[AM05] cubic GeO2 (Pa-3): Hill shear modulus = 154.0 GPa, VRH-averaged elastic modulus E = 384.8 GPa, C11 = 458.1 GPa, C12 = 154.2 GPa, C44 = 155.4 GPa [lab value: GeO2 (amorphous, vitreous): shear modulus 18.9 GPa (77 K), Young's modulus 43.3 GPa (298 K)]